First-principles data

When Co2C in Pnnm is calculated with r²SCAN+DMFT at 600 K with a fixed double counting, the proportion of states on the magnetic ions at the poorer edge of the DMFT band gap, defined as 0 if the gap is absent or set by a broad band is 0.00 %.
When BaCoO5Sm2 in Immm (u: 10.3, double counting: following, bands: pbesol, kelvin: 600) is calculated with PBEsol+DMFT at 600 K with U = 10.3 eV (remark: 4f levels left out), the proportion of states on the magnetic ions at the poorer edge of the DMFT band gap, defined as 0 if the gap is absent or set by a broad band is 0.00 %.
We ran PBEsol+DMFT at 600 K with J = 0.32 eV and a fixed double counting on BS8V4 in F-43m (j: 0.32, double counting: fixed, bands: pbesol, kelvin: 600) and found that its proportion of states on the magnetic ions at the poorer edge of the DMFT band gap, defined as 0 if the gap is absent or set by a broad band is 0.00 %.
We ran PBEsol+DMFT at 600 K with a fixed double counting on LuMnSn2 in Pbam (double counting: fixed, kelvin: 600) and found that its proportion of states on the magnetic ions at the poorer edge of the DMFT band gap, defined as 0 if the gap is absent or set by a broad band is 0.00 %.
When Co2GeLa2Si in P4mm (double counting: fixed, kelvin: 600) is calculated with PBEsol+DMFT at 600 K with a fixed double counting, the proportion of states on the magnetic ions at the poorer edge of the DMFT band gap, defined as 0 if the gap is absent or set by a broad band is 0.00 %.
When N3OTi4 in Pm-3m is calculated with PBEsol+DMFT at 600 K, the proportion of states on the magnetic ions at the poorer edge of the DMFT band gap, defined as 0 if the gap is absent or set by a broad band is 0.00 %.
When La2NiCu3 in Pmm2 is calculated with r²SCAN+DMFT at 600 K with a fixed double counting, the proportion of states on the magnetic ions at the poorer edge of the DMFT band gap, defined as 0 if the gap is absent or set by a broad band is 0.00 %.
When C4Co3FeLu4 in P42/mmc (double counting: fixed, bands: r2scan, kelvin: 600) is calculated with r²SCAN+DMFT at 600 K with a fixed double counting, the proportion of states on the magnetic ions at the poorer edge of the DMFT band gap, defined as 0 if the gap is absent or set by a broad band is 0.00 %.
When Ga2NiRh4V in P4/mmm (double counting: fixed, kelvin: 600) is calculated with PBEsol+DMFT at 600 K with a fixed double counting, the proportion of states on the magnetic ions at the poorer edge of the DMFT band gap, defined as 0 if the gap is absent or set by a broad band is 0.00 %.
When L12 Co3Pt (j: 1.25, double counting: fixed, bands: r2scan, kelvin: 600) is calculated with r²SCAN+DMFT at 600 K with J = 1.25 eV and a fixed double counting, the proportion of states on the magnetic ions at the poorer edge of the DMFT band gap, defined as 0 if the gap is absent or set by a broad band is 0.00 %.
When ThCr2Ge2 in I4/mmm (double counting: fixed, bands: r2scan, kelvin: 600) is calculated with r²SCAN+DMFT at 600 K with a fixed double counting, the proportion of states on the magnetic ions at the poorer edge of the DMFT band gap, defined as 0 if the gap is absent or set by a broad band is 0.00 %.
When N5OTi6 in C2/m is calculated with r²SCAN+DMFT at 600 K, the proportion of states on the magnetic ions at the poorer edge of the DMFT band gap, defined as 0 if the gap is absent or set by a broad band is 0.00 %.